{"compound": "intermetallic Ca2PdCu3Sn4", "space_group": "P-4m2", "method": "r2SCAN", "colour CIELAB (L*)": 79, "colour CIELAB (a*)": 11, "colour CIELAB (b*)": 14, "colour CIELAB (C*)": 17}
{"compound": "intermetallic MoRu2", "space_group": "P63/mmc", "method": "r2SCAN", "colour CIELAB (L*)": 87, "colour CIELAB (a*)": 0.00, "colour CIELAB (b*)": 2, "colour CIELAB (C*)": 2}
{"compound": "Y2HfPt3Si4 (yttrium hafnium platinum silicide)", "space_group": "P-4m2", "method": "r2SCAN", "colour CIELAB (L*)": 76, "colour CIELAB (a*)": 0.00, "colour CIELAB (b*)": 5, "colour CIELAB (C*)": 5}
{"compound": "intermetallic Rh3IrAl4", "space_group": "Pmmm", "method": "r2SCAN", "colour CIELAB (L*)": 72, "colour CIELAB (a*)": 2, "colour CIELAB (b*)": 3, "colour CIELAB (C*)": 3}
{"compound": "intermetallic Hf3ZrMn2", "space_group": "P4/mmm", "method": "r2SCAN", "colour CIELAB (L*)": 79, "colour CIELAB (a*)": 2, "colour CIELAB (b*)": 4, "colour CIELAB (C*)": 5}
{"compound": "intermetallic Hf6PdGa2", "space_group": "P-62m", "method": "r2SCAN", "colour CIELAB (L*)": 77, "colour CIELAB (a*)": -1, "colour CIELAB (b*)": -3, "colour CIELAB (C*)": 3}
{"compound": "YPdAuZn", "space_group": "R3m", "method": "r2SCAN", "colour CIELAB (L*)": 83, "colour CIELAB (a*)": 1, "colour CIELAB (b*)": 18, "colour CIELAB (C*)": 18}
{"compound": "intermetallic Sr3Sc2Bi4", "space_group": "C2/m", "method": "r2SCAN+rVV10", "colour CIELAB (L*)": 68, "colour CIELAB (a*)": -4, "colour CIELAB (b*)": 3, "colour CIELAB (C*)": 5}